compound & space group & theory & n-type doping limit (E_CBM − EF) [eV] \\
\hline
Br6 K2 Se1 & #128 & r²SCAN+rVV10 with HSE06 band edges & 0.59 \\